Computed values

1. Zr3HfO (Pm-3m): rSCAN unit cell volume 92.77 Å³, number of atoms in the cell 5
2. NaRhCl6 (R-3): SevenNet-0 (machine-learned potential) (remark: doubtful: it relaxed to a cell whose proportions differ from the given one's by over 8%) unit cell volume (hexagonal axes, 24 atoms) 634.8 Å³, volume per atom 26.45 Å³
3. Cu2LiCsBr4 (I222): PBE0 unit cell volume 542.8 Å³, number of formula units Z 2
4. TaAu3SSe3 (R3m): DFT-LDA unit cell volume (hexagonal axes, 24 atoms) 617.9 Å³
5. CoPtSr2Si2 (P-4m2): r²SCAN unit cell volume (Z = 1) 143.3 Å³
6. NiAgCuAl (Pmmm): mBEEF unit cell volume (Z = 1) 51.91 Å³, volume per atom 12.98 Å³
7. Ti3Bi4O12 (Cc): r²SCAN unit cell volume (76 atoms) 977.4 Å³, volume per atom 12.86 Å³
8. B2 FeRh (Pm-3m): SCAN unit cell volume (2 atoms) 26.76 Å³, volume per atom 13.38 Å³
9. SnMgS2 (P3m1): GGA-PBEsol unit cell volume (4 atoms) 96.51 Å³, volume per atom 24.13 Å³
10. MgLu3Rh3Zn2 (Amm2): r²SCAN unit cell volume (Z = 2) 332.6 Å³
11. Ni4YSi6 (I-42m): r²SCAN unit cell volume (22 atoms) 307.7 Å³, volume per atom 13.99 Å³
12. AlCa3As3 (Pnma): r²SCAN unit cell volume 688.5 Å³, number of atoms in the cell 28
13. Ag2Sc (I4/mmm): MS2 unit cell volume (6 atoms) 109.6 Å³
14. Ta3B4 (Immm): SOGGA unit cell volume 142.3 Å³, number of atoms in the cell 14
15. Al2CuCsSe4 (Ima2): r²SCAN unit cell volume (Z = 4) 1014 Å³, volume per atom 31.70 Å³
16. WYN3 (Pnma): r²SCAN unit cell volume (Z = 4) 296.8 Å³, volume per atom 14.84 Å³